DFT results

We ran r²SCAN+U on CaCoO2 in Fd-3m and found that its highest magnetic moment on any atom is 2.65 μ_B.

We ran r²SCAN+rVV10 on Ba4PdHg3 in Im-3m and found that its spectral width of the transparent region above the lowest plasmon frequency is 0.00 eV, its width of the spectral range with hyperbolic behavior is 0.00 eV, its chroma C* is 6, its CIELAB lightness is 74, its color coordinate a* is -1 and its b* is -6.

We ran r²SCAN+U+rVV10 on Mn2RuBr7 in P2/c and found that its mass density is 4.78 g/cm3 and its formation energy ΔEcp relative to the most competing phases is 12 meV/atom.

When AuAlO2 in I41/a is calculated with r²SCAN+rVV10, the bulk modulus is 65 GPa.